{"formula": "ordered Cd0.25Zn0.75S0.25Se0.75", "sg": "Cm, No. 8", "xc": "PBEsol", "cell volume per atom [Å3/atom]": 22.8}